According to DFT-r2SCAN, UPt2Si2 (C2/m) has a total magnetization of 0.00 μB per formula unit.
According to DFT-r2SCAN, cubic YbB₁₂ (#225) has a total magnetization of 0.00 μB per formula unit.
At the r²SCAN+rVV10 level, triclinic Hf₂SnO₅ (#2) shows a total magnetization of 0.00 μB per formula unit.
According to DFT-r2SCAN, hexagonal CsRhO₂ (#194) has a total magnetization of 0.00 μB per formula unit.